Calculated properties

Formula & Symmetry & Functional & Result \\
\hline
Rb2AgPuBr6 & P21/c & r2SCAN+U & mean Bader charge (Rb) 0.87 e; mean Bader charge (Ag) 0.57 e; mean Bader charge (Pu) 1.92 e; mean Bader charge (Br) -0.70 e \\
Zr3As2P & No. 71 & r2SCAN & mean Bader charge (Zr) 1.70 e; mean Bader charge (As) -1.61 e; mean Bader charge (P) -1.88 e \\
Ti2Nb4Mo3 & No. 164 & r2SCAN & mean Bader charge (Ti) 0.98 e; mean Bader charge (Nb) 0.15 e; mean Bader charge (Mo) -0.85 e \\
Y5Ir2Pd & No. 140 & r2SCAN & mean Bader charge (Y) 1.46 e; mean Bader charge (Ir) -2.46 e; mean Bader charge (Pd) -2.37 e \\